| formula | case | functional | remark | result |
|---|---|---|---|---|
| P_Si substitutional impurity at the TiSi(101)∥Si(001) interface | sheet concentration of 1.69×10¹⁴ atoms/cm² | HSE06 | an idealized interface; the same calculation in r2SCAN failed its lab check | electron injection barrier at the contact 0.57 eV; barrier height for hole injection from the contact 0.59 eV |
| Zr5Si3/Si (111) interface | - | r²SCAN with HSE06 band edges | - | n-type Schottky barrier 0.423 eV; p-type Schottky barrier 0.696 eV |
| GdFeO3-type SrRuO3 (100)/cubic Cu3VS4 (110) Schottky contact | - | r²SCAN+rVV10 with HSE06 band edges | this method failed a lab check: a barrier's change between two metals on one substrate | n-type Schottky barrier 0.96 eV; p-type Schottky barrier 1.04 eV |
| film of amorphous Hf2Nd2O7 on 4H-SiC | - | r²SCAN with hybrid band edges | a learned potential made the glass; this method failed a lab check: barrier for electrons; 4f levels left out | electron tunneling barrier 0.499 eV |
| trigonal Co2AlSi2 (11-20)/monoclinic ZrO2 (11-1) Schottky contact | - | r²SCAN+rVV10 with HSE06 band edges | this method failed a lab check: a barrier's change between two metals on one substrate | n-type Schottky barrier 1.31 eV; p-type Schottky barrier 3.89 eV |
| tetragonal Y2BiO2 (001)/hexagonal ZnO (11-20) Schottky contact | - | r²SCAN+rVV10 with HSE06 band edges | this method failed a lab check: a barrier's change between two metals on one substrate | n-type Schottky barrier -0.0543 eV; p-type Schottky barrier 2.58 eV |
| orthorhombic ZrSi (111)/grossite CaAl4O7 (110) Schottky contact | - | r²SCAN+rVV10 with HSE06 band edges | this method failed a lab check: a barrier's change between two metals on one substrate | n-type Schottky barrier 1.77 eV; p-type Schottky barrier 4.11 eV |
| P4/mbm Nb3B2(111) on P212121 BaGeO3(001) | - | r²SCAN+rVV10 with HSE06 band edges | this method failed a lab check: a barrier's change between two metals on one substrate | n-type Schottky barrier 1.53 eV; p-type Schottky barrier 3.98 eV |
| PbF2 (110) (fluorite type)–Ni (001) interface | - | r²SCAN+rVV10 with HSE06 band edges | - | n-type Schottky barrier 2.39 eV |
| Zr5Pb3/ZnO (0001) interface | - | r²SCAN with HSE06 band edges | this method failed its lab check | n-type Schottky barrier -0.84 eV; p-type Schottky barrier 3.34 eV |
| Pm-3m MgAu(110) on Ia-3 Y2O3(110) | - | r²SCAN+rVV10 with HSE06 band edges | this method failed a lab check: a barrier's change between two metals on one substrate | n-type Schottky barrier 1.82 eV; p-type Schottky barrier 3.86 eV |
| orthorhombic NbB (001)/hexagonal Al5C3N (0001) Schottky contact | - | r²SCAN+rVV10 with HSE06 band edges | this method failed a lab check: a barrier's change between two metals on one substrate | n-type Schottky barrier 0.658 eV; p-type Schottky barrier 1.64 eV |
| YPb3/Ga2AsP (110) interface | - | r²SCAN with HSE06 band edges | this method failed its lab check | n-type Schottky barrier 0.93 eV; p-type Schottky barrier 0.87 eV |
| orthorhombic CoGe2 (201)/orthorhombic Na2PtO2 (001) Schottky contact | - | r²SCAN+rVV10 with HSE06 band edges | this method failed a lab check: a barrier's change between two metals on one substrate | n-type Schottky barrier 2.34 eV; p-type Schottky barrier 0.85 eV |
| ScPd3/GaN (000-1) interface | - | r²SCAN with HSE06 band edges | this method failed its lab check | n-type Schottky barrier -0.29 eV; p-type Schottky barrier 3.44 eV |
| TiSi2 on Si(111), with segregated Hf | - | r²SCAN with HSE06 band edges | this method failed its lab check | n-type Schottky barrier 0.46 eV; p-type Schottky barrier 0.66 eV |
| amorphous Zr0.9Sc0.1O1.95 on GaN | - | r²SCAN with hybrid band edges | a learned potential made the glass; this method failed a lab check: barrier for electrons | electron tunneling barrier 1.318 eV |
| 3C-Ag (100)/orthorhombic Te2SO7 (010) Schottky contact | - | r²SCAN+rVV10 with HSE06 band edges | this method failed a lab check: a barrier's change between two metals on one substrate | n-type Schottky barrier 0.36 eV; p-type Schottky barrier 4.46 eV |
| cubic NiAl (110)/chalcopyrite-type ZnSnSb2 (110) Schottky contact | - | r²SCAN+rVV10 with HSE06 band edges | this method failed a lab check: a barrier's change between two metals on one substrate | n-type Schottky barrier 0.23 eV; p-type Schottky barrier 0.13 eV |
| Cmcm Fe3Al2Si4(010) on P4mm BaTiO3(110) | - | r²SCAN+rVV10 with HSE06 band edges | this method failed a lab check: a barrier's change between two metals on one substrate | n-type Schottky barrier 0.03 eV; p-type Schottky barrier 3.26 eV |
| OsB2 on c-BN(001) | - | r²SCAN with HSE06 band edges | this method failed its lab check | n-type Schottky barrier 2.53 eV; p-type Schottky barrier 3.26 eV |
| hexagonal Hf (0001)/rhombohedral Th3N4 (0001) Schottky contact | - | r²SCAN+rVV10 with HSE06 band edges | this method failed a lab check: a barrier's change between two metals on one substrate | n-type Schottky barrier 0.611 eV; p-type Schottky barrier 1.62 eV |
| PtGa2/BAs (001) interface | - | r²SCAN with HSE06 band edges | this method failed a lab check: a barrier's change between two contacts on one III–V crystal; this method failed a lab check: a barrier's change between two nitrides or other such compounds on Si or Ge | n-type Schottky barrier 1.38 eV; p-type Schottky barrier 0.38 eV |
| cubic ScPt3 (100)/α-CaF2 (110) Schottky contact, lattice match 4 | - | r²SCAN+rVV10 with HSE06 band edges | this method failed a lab check: a barrier's change between two metals on one substrate | n-type Schottky barrier 2.81 eV; p-type Schottky barrier 6.69 eV |